compound & symmetry & method & remark & result \\
\hline
W4Ta7Mo5 & P-43m & EAM (force field) & - & conventional cell volume (16 atoms) 265.8 Å³ \\
HgSe & Cmc21 & PBE0 & - & conventional cell volume 235.5 Å³; number of formula units Z 4; volume per atom 29.44 Å³ \\
SrNiGa3 & I4mm & r2SCAN & - & cell volume V 191.5 Å³; number of atoms in the cell 10 \\
Ta₅W₄Pt & P4/mmm, No. 123 & r2SCAN & - & unit cell volume (10 atoms) 168.2 Å³; volume per atom 16.82 Å³ \\
NbAl₄ & R3̄m, No. 166 & MACE-MPA-0 (machine-learned potential) & - & conventional cell volume (hexagonal axes, 15 atoms) 254.5 Å³; volume per atom 16.97 Å³ \\
Pd₅Ag₂Si₃ & Pnma, No. 62 & r2SCAN & - & unit cell volume (40 atoms) 604.0 Å³; volume per atom 15.10 Å³ \\
Cs₂NaInBr₃Cl₃ & Fmm2, No. 42 & MACE-MPA-0 (machine-learned potential) & - & volume of the unit cell 1356 Å³; number of atoms in the cell 40 \\
ordered HgS₀.₈Se₀.₂ & Imm2, No. 44 & PBEsol & - & cell volume V (20 atoms) 520.2 Å³ \\
LaNbO₄ & P4̄m2, No. 115 & PBE & - & volume of the unit cell 77.28 Å³; number of atoms in the cell 6 \\
Ba2SrTi3O9 & Cmmm & r2SCAN & - & cell volume 375.4 Å³; number of atoms in the cell 30 \\
SnGeS3 & P21/c & rev-vdW-DF2 & - & conventional cell volume (Z = 4) 487.6 Å³ \\
AgCu₂Al & Imm2, No. 44 & EAM (force field) & - & unit cell volume (24 atoms) 353.3 Å³ \\
Hf₃Te & I4̄, No. 82 & PET-OMAD-S (machine-learned potential) & - & cell volume 690.0 Å³; number of atoms in the cell 32 \\
HoPt₃ & Pm3̄m, No. 221 & HSE06 & - & unit-cell volume (Z = 1) 67.36 Å³ \\
Sr₂CuO₃ & Immm, No. 71 & PET-MAD-S 1.6 (machine-learned potential) & - & conventional cell volume 173.5 Å³; number of formula units Z 2; volume per atom 14.46 Å³ \\
RhZrSbSe₅ & P1̄, No. 2 & r2SCAN+rVV10 & - & unit cell volume 408.0 Å³; number of formula units Z 2; volume per atom 25.50 Å³ \\
BaSrPd₂Ag & C2, No. 5 & r2SCAN+rVV10 & - & volume of the unit cell (Z = 2) 251.4 Å³ \\
Zn & Fm3̄m, No. 225 & HSE03 & - & unit cell volume 60.90 Å³; number of atoms in the cell 4 \\
Sc₅TaC₄ & C2, No. 5 & r2SCAN & - & volume of the conventional unit cell 301.6 Å³; number of formula units Z 2 \\
Mg₂V₂Zr & I4/mmm, No. 139 & PET-OMAD-S (machine-learned potential) & not the ground state & unit cell volume (Z = 2) 177.1 Å³ \\
HfWO₅ & Pmn2₁, No. 31 & PET-MAD-S 1.6 (machine-learned potential) & - & unit cell volume (14 atoms) 199.1 Å³ \\
MoNi₁₄Pt & Amm2, No. 38 & r2SCAN & - & unit cell volume 360.3 Å³; number of atoms in the cell 32 \\
Zr₂Ni₃Ir & R3̄m, No. 166 & r2SCAN & - & conventional cell volume (hexagonal axes, Z = 3) 261.4 Å³ \\
Ti₂NbC & C2/m, No. 12 & PBEsol & - & unit-cell volume (8 atoms) 111.1 Å³ \\
RbY₂CuSe₄ & Cmcm, No. 63 & r2SCAN+rVV10 & - & cell volume V 829.4 Å³; number of formula units Z 4 \\
Zn₂(NH₂)F₃ & Cm, No. 8 & r2SCAN+rVV10 & - & cell volume (16 atoms) 173.4 Å³; volume per atom 10.84 Å³ \\
Ag₃Te₂ & C2/m, No. 12 & HSE06 & - & unit cell volume (Z = 4) 528.2 Å³; volume per atom 26.41 Å³ \\
NaCl-type RbBr & - & revPBE+D3(BJ) & - & unit cell volume 341.9 Å³; number of formula units Z 4 \\
Ga₄Se₃S & P3m1, No. 156 & PBE+D3(BJ) & - & cell volume 189.4 Å³; number of formula units Z 1 \\
Pt & I4/mmm, No. 139 & SevenNet-l3i5 (machine-learned potential) & - & volume of the unit cell (2 atoms) 32.06 Å³ \\
SrZrN₂ & R3̄m, No. 166 & revTPSS & - & unit cell volume (hexagonal axes) 175.3 Å³; number of atoms in the cell 12 \\
MgH₄ZnO₄ & P2/m, No. 10 & PBE+D4 & - & cell volume (10 atoms) 82.49 Å³ \\